Calculated properties

TlAs2O6 (space group P-31m) | r2SCAN + spin-orbit coupling | thermoelectric power of the undoped crystal at 900 K with density-of-states scattering: -808 μV K⁻¹
Ca2Rh3PtGe4 (space group P-4m2) | r²SCAN | interband imaginary permittivity ε″ at 0.5 eV: 92 | interband imaginary permittivity ε″ at 0.75 eV: 55 | interband imaginary permittivity ε″ at 1 eV: 39 | interband imaginary permittivity ε″ at 1.25 eV: 34 | interband imaginary permittivity ε″ at 1.5 eV: 24 | interband imaginary permittivity ε″ at 2 eV: 9.5
amorphous Si53B26C14N7 at 2.042 g/cm³ | r2SCAN+rVV10 (remark: a learned potential made the glass) | elastic modulus (E): 113.848 GPa | mean bond length: 2.036 angstrom | formation energy: 0.276 eV/atom | pressure: -5.277 GPa
LaYO3 (space group P3m1), biaxially strained by -0.75% in the (0001) plane | SCAN | calculated energy gap: 4.51 eV
Cs4SrBr6 (space group R-3c), (11-20) surface | r2SCAN+rVV10 | surface ionization energy: 6.01 eV
GdIn (space group P4/mmm) | r²SCAN | unscreened free-carrier plasma energy ħω_p: 3.84 eV | lowest bare plasma energy over all polarisations: 2.54 eV | position of the lowest plasmon resonance: 12.37 eV | solar absorptance of an opaque sample: 45 % | visible light transmittance of a 10 nm film: 23 % | width of the photon-energy range with hyperbolic dispersion: 0.00 eV
C16H12N2O2 (space group P21/c) | r2SCAN+rVV10 | b-axis electron effective mass: 5.4 m_0 | a-axis electron effective mass: 7.3 m_0
CsNaMoCl6 (space group P312), +2.4% biaxial strain in the (0001) plane | MACE-MPA-0 (machine-learned potential) | strain energy: 1.881 meV per atom | half-trace of the in-plane stress tensor (compression negative): 0.360 GPa
Li2AgP2O7 (space group C2/c) | HSE | calculated energy gap: 2.39 eV
NbV2Sb (space group Ama2) | r²SCAN | C11: 353 GPa | C12: 89.5 GPa | C13: 89.6 GPa | C22: 257 GPa | C23: 137 GPa | C33: 258 GPa
Pd3AuBi2Sb6 (space group R-3), phosphorus incorporated on the bismuth sublattice (P_Bi), 1/8 substitution | r²SCAN | ΔE_sub: 0.05 eV
Sr3Cu2Zn2As4 (space group P-3m1) | r²SCAN | root-mean-square displacement of Sr along one axis at 0 K: 0.042 angstrom | root-mean-square displacement of Cu along one axis at 0 K: 0.047 angstrom | root-mean-square displacement of Zn along one axis at 0 K: 0.048 angstrom | root-mean-square displacement of As along one axis at 0 K: 0.042 angstrom